formula; symmetry; system; method; remark; result
SnLiBr3; P21/m; (010) facet, 6.5 Å film; r2SCAN; -; surface ionization potential 6.09 eV
BaSbAs2; C2/m; -; r2SCAN+rVV10; -; "11 component of the elastic stiffness tensor in Voigt notation 69.8 GPa; 12 component of the elastic stiffness tensor in Voigt notation 23.3 GPa; 13 component of the elastic stiffness tensor in Voigt notation 27.4 GPa; 22 component of the elastic stiffness tensor in Voigt notation 75.9 GPa; 23 component of the elastic stiffness tensor in Voigt notation 16.2 GPa; 33 component of the elastic stiffness tensor in Voigt notation 70.4 GPa"
alpha-Al2O3; -; Zn dopant on an Al site paired with a N dopant on an O site; HSE06; the host may rearrange around N_O–Zn_Al(+3); defect magnetic moment μ in the q = +3 state 1 μB
ZnTi4Zr; P4/mmm; -; r2SCAN; -; "Zr 4d orbital occupancy per atom 3.3; mean energy of the filled zirconium 4d states measured from the Fermi level -1.39 eV; Ti 3d orbital occupancy per atom 2.9; mean energy of the filled titanium 3d states measured from the Fermi level -1.28 eV; Zn 3d orbital occupancy per atom 9.9; mean energy of the filled zinc 3d states measured from the Fermi level -7.31 eV"
AlNi2Ho2; Immm; -; r2SCAN; 4f levels left out; computed band gap Eg 0.00 eV
C18H16N2; P21/c; -; r2SCAN+rVV10; -; computed band gap Eg 2.67 eV
SnHg2PbS4; Pmmm; -; optPBE-vdW; -; density of states within about 0.2 eV of the Fermi energy 0.229 states/eV per atom
amorphous Fe-B-Si alloy (14 at.% B and 13 at.% Si, balance Fe); -; -; r2SCAN; a learned potential made the glass; "harmonic lattice specific heat CV at 100 K 0.233 J g⁻¹ K⁻¹; harmonic lattice specific heat CV at 150 K 0.337 J g⁻¹ K⁻¹; harmonic lattice specific heat CV at 200 K 0.401 J g⁻¹ K⁻¹; harmonic lattice specific heat CV at 250 K 0.441 J g⁻¹ K⁻¹; harmonic lattice specific heat CV at 300 K 0.466 J g⁻¹ K⁻¹; harmonic lattice specific heat CV at 400 K 0.496 J g⁻¹ K⁻¹"
BaYPd2Al4; Amm2; -; r2SCAN; -; "bare intraband plasma frequency ħω_p 3.64 eV; smallest eigenvalue of the unscreened plasma frequency tensor 3.11 eV; position of the lowest plasmon resonance 12.30 eV; opaque-surface solar absorptance α_sol 43 %; fraction of daylight transmitted by a 10-nm-thick film 29 %; spectral width of the indefinite-permittivity range 0.00 eV"
MnLi2F5; C2/c; -; r2SCAN+U; -; "NN Mn–F separation 1.86 angstrom; NN Li–F separation 1.88 angstrom"
Al16Ir9La2; Immm; -; r2SCAN; -; "CIELAB lightness 74; CIELAB red-green coordinate a* 3; b* coordinate in CIELAB colour space 3; chroma C* 4"
La2AsSe; I41/amd; -; r2SCAN+rVV10; metallic, and in good metals electrons carry most of the heat; "B/G 1.74; longitudinal wave velocity 4.58 km s⁻¹; transverse speed of sound 2.61 km s⁻¹; average elastic wave velocity vm 2.90 km s⁻¹; θ_Debye 282 K; lower limit of lattice thermal conductivity 0.58 W/m·K"
GaBiTe; Cm; -; r2SCAN+rVV10 and r2SCAN; -; "piezoelectric stress coefficient e33 maximized over crystal orientation 0.35 C m⁻²; maximum d33 over all directions 13.3 pC/N; max. shear d coefficient 16.9 pC/N; absolute value of the hydrostatic piezoelectric modulus dh 10.2 pC/N; largest longitudinal open-circuit electric field per unit uniaxial stress 147 mV m/N; square of the maximum thickness-mode electromechanical coupling factor 4.7 %"
NbLiO2; P63/mmc; conduction electrons; r2SCAN + SOC; -; "Seebeck coefficient S at T = 300 K and doping concentration 1e+18 cm⁻³ -652 μV/K; Seebeck coefficient S at T = 300 K and doping concentration 1e+19 cm⁻³ -456 μV/K; Seebeck coefficient S at T = 300 K and doping concentration 1e+20 cm⁻³ -272 μV/K; Seebeck coefficient S at T = 300 K and doping concentration 1e+21 cm⁻³ -146 μV/K"
Zn2Rh4NiGe; P4/mmm; -; r2SCAN; -; "principal EFG component Vzz at the Ge site 0.35 ×10²¹ V/m²; (Vxx − Vyy)/Vzz at the Ge site 0.00; Ge quadrupolar coupling constant CQ (absolute value) 1.66 MHz; highest pure quadrupole resonance frequency of germanium 0.277 MHz"
Ru5V2ScB2; Cmmm; -; r2SCAN; -; cell volume per atom 12.5 A^3/atom
PtY4PSe2; P2/m; -; r2SCAN; -; "plasma energy 2.70 eV; rms Fermi velocity ⟨v_F²⟩^(1/2) 3.27 ×10⁵ m/s; ρλ 23.4 ×10⁻¹⁶ Ω m²; minimum plasma energy ħω_p 2.24 eV; maximum Drude plasma frequency 2.94 eV; ρλ product along the best axis 19.4 ×10⁻¹⁶ Ω m²"
VO(HPO4)·4H2O; P-1; -; r2SCAN+U+rVV10; -; magnetisation μ0M 0.070 T
CuMgCa2Ba; P4/mmm; -; r2SCAN; -; "interband contribution to ε2 at 0.5 eV 48; interband contribution to ε2 at 0.75 eV 38; interband contribution to ε2 at 1 eV 28; interband contribution to ε2 at 1.25 eV 21; interband contribution to ε2 at 1.5 eV 16; interband contribution to ε2 at 2 eV 9.5"
InRh2Y2; C2/c; -; r2SCAN; -; 46 component of the elastic stiffness tensor in Voigt notation 1.1 GPa
Sr6Te3SeS2; C2/m; at 300 K; r2SCAN+rVV10; -; "frequency at 50% cumulative lattice thermal conductivity 45 cm⁻¹; frequency at 90% cumulative lattice thermal conductivity 100 cm⁻¹"
Ag3F8; P21/c; -; r2SCAN; -; "Ag 4d orbital occupancy per atom 9.0; occupied Ag 4d band centre relative to the VBM -2.97 eV; F 2p orbital occupancy per atom 5.6; occupied F 2p band centre relative to the VBM -2.80 eV"
Ir2NbYSb2; Pmn21; -; r2SCAN; -; "11 component of the elastic stiffness tensor in Voigt notation 243 GPa; 12 component of the elastic stiffness tensor in Voigt notation 96.1 GPa; 13 component of the elastic stiffness tensor in Voigt notation 101 GPa; 22 component of the elastic stiffness tensor in Voigt notation 220 GPa; 23 component of the elastic stiffness tensor in Voigt notation 92.7 GPa; 33 component of the elastic stiffness tensor in Voigt notation 238 GPa"
CuHg2InS4; Pmn21; In on Hg's site; HSE06; -; "trap level Et − Ev (+/0) 0.72 eV; trap depth Ec − Et (+/0) 0.00 eV"
BiSnSr2P; P21/m; hole carriers; HSE06 + SOC; -; "peak relaxation-time-normalized power factor at 300 K 5.1 ×10¹⁰ W/(m K² s); peak relaxation-time-normalized power factor at 600 K 12 ×10¹⁰ W/(m K² s); peak relaxation-time-normalized power factor at 900 K 19 ×10¹⁰ W/(m K² s)"
GaCoLa2Sb; P4/mmm; -; r2SCAN+rVV10; -; (ρλ)_max (worst transport axis) 23.3 ×10⁻¹⁶ Ω m²
a-(Ti0.85Hf0.15)O2; -; -; r2SCAN+rVV10; a learned potential made the glass; "electronic contribution to the dielectric constant 5.39; static dielectric constant 29.2"
InTeCl; P21/c; -; r2SCAN+rVV10; -; "B/G 1.66; longitudinal wave velocity 2.57 km s⁻¹; transverse speed of sound 1.48 km s⁻¹; average elastic wave velocity vm 1.65 km s⁻¹; θ_Debye 156 K; lower limit of lattice thermal conductivity 0.31 W/m·K"
MnV2Ti; Fm-3m; -; LDA; -; "density of states within about 0.2 eV of the Fermi energy 1.333 states/eV per atom; mean magnitude of the group velocity on the Fermi surface 3.805 10⁵ m/s; GH 49.05 GPa; VRH-averaged elastic modulus E 136.6 GPa; C11 340.6 GPa; C12 148.6 GPa"
NbZr2HfN4; Pmmm; -; SevenNet-0 (machine-learned potential); -; min. optical phonon freq. at Γ (imag. as negative) -121.1 cm⁻¹
MoWBa2O8; I-4; at 600 K; r2SCAN; -; "lattice thermal conductivity along the a axis 1.3 W/m·K; lattice thermal conductivity along [010] 1.3 W/m·K; lattice thermal conductivity along the c axis 1.2 W/m·K"
NaAgVBr6; C2; -; r2SCAN+U+rVV10 shifted to the HSE06 gap; -; "static refractive index n(0) 2.38; high-frequency dielectric constant 5.66; refractive index at a wavelength of 589 nm 2.27; birefringence Δn at long wavelengths 0.533; optical anisotropy Δn (589 nm) 0.930; direct absorption onset at α = 1 μm⁻¹ 1.08 eV"